## CaMgScWO6 in Cm
r2SCAN results
unit-cell volume (20 atoms): 231.3 Å³